At the r2SCAN level, monoclinic CaLuF5 (C2/c) shows a ΔE_hull of 29 meV per atom, a cohesive energy of 5.84 eV/atom and a mass density of 6.01 g/cm³. According to r2SCAN, trigonal ordered NaNbSe1.5S0.5 (P3m1) has a ΔE_hull of 7 meV per atom, a cohesive energy of 4.44 eV/atom and a mass density of 5.26 g/cm³. According to r2SCAN, Ag3SiP7 (P21/m) has a ΔE_hull of 23 meV per atom, a cohesive energy of 3.42 eV/atom and a mass density of 4.58 g/cm³. Measurements on Sc2Se3 (Fddd) find a cohesive energy of 4.91 eV per atom (heats of formation). Measurements on Sc2Se3 (Sc2S3 type, orthorhombic, Fddd) find a density of 4.55 g/cm³ (298 K). At the r2SCAN level, trigonal Sc2Se3 (P-31c) shows a ΔE_hull of 19 meV per atom, a cohesive energy of 5.08 eV/atom and a mass density of 4.40 g/cm³.